Ba2 Mg2 Se1 Te3 (space group Pm) by r2SCAN -> unit cell volume (8 atoms) 260.0 Å³